Computed values

At the r²SCAN level, SrTaOF5 (Pmmn) shows a volume of the conventional unit cell of 212.2 Å³ and a number of atoms in the cell of 16.
At the r²SCAN+rVV10 level, intermetallic Ag₂HgZn₂ (#139) shows a unit cell volume (Z = 2) of 166.7 Å³ and a volume per atom of 16.67 Å³.
According to SCAN+rVV10, VWN2 (Pmm2) has a conventional cell volume of 37.23 Å³ and a number of atoms in the cell of 4.
According to GFN1-xTB (tight binding), Ga₄As₃Bi (#215) has a conventional cell volume (Z = 1) of 218.7 Å³.
At the r²SCAN level, Y3HfAs4 (Cmmm) shows a cell volume (Z = 2) of 370.4 Å³.
At the PW91 level, InN (indium nitride) shows a volume of the conventional unit cell of 65.76 Å³ and a number of atoms in the cell of 4.
At the GGA-PBE level, LaSbOSe2 (P4/nmm) shows a volume of the unit cell of 247.1 Å³ and a number of formula units Z of 2.
According to LDA, LiFePb2O6 (R3) has a unit cell volume (hexagonal axes, 30 atoms) of 326.3 Å³.
According to TM, La₂PSb (#123) has a unit cell volume of 122.9 Å³, a number of formula units Z of 1 and a volume per atom of 30.73 Å³.
According to HSE, the manganese cobalt telluride Mn₄CoTe₆ (#148) (remark: doubtful) has a volume of the conventional unit cell (hexagonal axes) of 835.9 Å³ and a number of atoms in the cell of 33.
At the GGA-PBE level, the titanium vanadium germanide Ti₃V₃Ge₅ (#12) shows a unit cell volume of 660.0 Å³, a number of atoms in the cell of 44 and a volume per atom of 15.00 Å³.
At the SevenNet-0 (machine-learned potential) level, intermetallic VPtNi (#15) shows a unit-cell volume (Z = 4) of 156.3 Å³ and a volume per atom of 13.02 Å³.